{"formula": "Sr2PbZrO6", "sg": "No. 14", "case": "at 300 K", "xc": "r2SCAN meta-GGA", "wavenumber below which vibrational modes carry 50% of the heat current [cm-1]": 53, "wavenumber below which vibrational modes carry 90% of the heat current [cm-1]": 166}
{"formula": "Sc2Ru5Si3", "sg": "No. 36", "case": "recoil-free γ-ray resonance absorption by ruthenium-99", "xc": "r2SCAN meta-GGA", "average isomer shift relative to Ru metal [mm/s]": -0.27}
{"formula": "C5H11Cl3GaN", "sg": "No. 2", "xc": "r2SCAN+rVV10", "compression modulus [GPa]": 10}
{"formula": "(110) ThRhSi3 surface", "sg": "No. 107", "xc": "r2SCAN meta-GGA", "E_surf [J m-2]": 1.4}
{"formula": "RbSrCaO6I", "sg": "No. 146", "case": "at 5 GPa", "xc": "PBEsol+D3(BJ)", "cell volume per atom [Å3/atom]": 15}
{"formula": "LiGaCl4", "sg": "No. 14", "xc": "r2SCAN meta-GGA", "remark": "without LO-TO splitting", "highest optical phonon frequency at Γ [cm-1]": 410}
{"formula": "amorphous Si64Ca28B8 oxide", "xc": "r2SCAN+rVV10", "remark": "a learned potential made the glass", "mass density (ρ) [g/cm³]": 2.534, "Young's modulus (Y) [GPa]": 62.613, "avg. CN of cations": 4.458, "mean bond distance [angstrom]": 1.888, "formation energy per atom (E_form) [eV per atom]": -3.056}
{"formula": "B2 ScCu", "sg": "No. 221", "xc": "r2SCAN meta-GGA", "compression modulus [GPa]": 95}
{"formula": "Ba2AlNbS6", "sg": "No. 166", "xc": "r2SCAN meta-GGA", "effective mass of electrons in the (001) plane [m_0]": 0.60, "electron mass parallel to the c-axis [m_0]": 0.32}
{"formula": "ordered Ga0.4Al0.6P0.2As0.8", "sg": "No. 160", "xc": "DFT-LDA", "conduction-band effective mass [m_0]": 0.10}
{"formula": "Sc2Zn2Ge3", "sg": "No. 12", "xc": "r2SCAN meta-GGA", "average Bader volume of Sc [Å³]": 11.7, "average Bader volume of Zn [Å³]": 15.6, "average Bader volume of Ge [Å³]": 24.8}
{"formula": "Hf2MoB2", "sg": "P4/mbm", "xc": "r2SCAN meta-GGA", "calculated band gap in the presence of spin-orbit coupling [eV]": 0.00}
{"formula": "Ta2Te", "sg": "No. 129", "xc": "r2SCAN+rVV10", "single-layer strain on separation from the parent crystal [%]": 0.2, "d_interlayer (bulk) [angstrom]": 10.88, "shortest interatomic distance between layers [angstrom]": 4.05}
{"formula": "TaMoS3Se", "sg": "No. 156", "xc": "r2SCAN+D3(BJ)", "cell volume per atom [Å3/atom]": 19}
{"formula": "Ca2ZrTiSi2O10", "sg": "P-1", "case": "at 600 K", "xc": "r2SCAN meta-GGA", "κph [W m⁻¹ K⁻¹]": 2.2, "phonon thermal conductivity of the isotopically pure crystal [W m⁻¹ K⁻¹]": 2.2, "lattice thermal conductivity at a crystallite size of 100 nm [W m⁻¹ K⁻¹]": 2.1, "thermal diffusivity due to phonons [mm²/s]": 0.73, "isochoric heat capacity Cv [MJ/(m³ K)]": 3.07, "heat-capacity-weighted relative anharmonic linewidth (% of phonon frequency)": 6.5}
{"formula": "CsNH2", "sg": "P1", "xc": "r2SCAN meta-GGA", "splitting of the top two valence bands [eV]": 1.94}
{"formula": "C22H34I6N2Pd2", "sg": "No. 2", "xc": "r2SCAN+rVV10", "average Bader volume of N [Å³]": 10.8, "average Bader volume of H [Å³]": 6.6, "average Bader volume of Pd [Å³]": 21.4, "average Bader volume of C [Å³]": 9.4, "average Bader volume of I [Å³]": 45.2}
{"formula": "Pd6Pt2Al", "sg": "No. 12", "xc": "r2SCAN meta-GGA", "g(EF) [per eV per atom]": 1.18}
{"formula": "Pt3Ga2", "sg": "No. 194", "xc": "r2SCAN meta-GGA", "average Bader volume of Pt [Å³]": 19.1, "average Bader volume of Ga [Å³]": 13.2}
{"formula": "RbTl2Cu2Br7", "sg": "No. 155", "xc": "r2SCAN+rVV10", "first-neighbor distance r(Cu–Br) [angstrom]": 2.35, "first-neighbor distance r(Tl–Br) [angstrom]": 3.17, "first-neighbor distance r(Rb–Br) [angstrom]": 3.38}
{"formula": "Li2MgGeBr6", "sg": "No. 146", "xc": "r2SCAN+rVV10", "energy above hull (E_hull) [meV per atom]": 37, "E_coh [eV per atom]": 3.14, "calculated density [g/cm³]": 3.96}
{"formula": "Ti2NiAl3", "sg": "P63/mmc", "xc": "r2SCAN meta-GGA", "maximum magnetic moment on an individual atom [Bohr magnetons]": 0.91, "Js [T]": 0.33, "unsigned degree of spin polarisation at EF [%]": 31, "energetic preference for ferromagnetism over the lowest-lying alternative ordering [meV per magnetic atom]": 24}
{"formula": "Rb2CuTaTe4", "sg": "No. 70", "xc": "r2SCAN+rVV10", "number of electrons in occupied 4p states per Rb atom": 6.0, "Rb 4p-band center vs. VBM (occupied states) [eV]": -11.67, "number of electrons in occupied 3d states per Cu atom": 9.8, "Cu 3d-band center vs. VBM (occupied states) [eV]": -2.54, "number of electrons in occupied 5d states per Ta atom": 3.9, "Ta 5d-band center vs. VBM (occupied states) [eV]": -2.63}
{"formula": "cubic MgO(100) on a cubic CdTe(100) substrate", "xc": "r2SCAN+rVV10 with HSE06 band edges", "band offset VBM(MgO) − VBM(CdTe) [eV]": -2.10, "band offset CBM(MgO) − CBM(CdTe) [eV]": 3.30}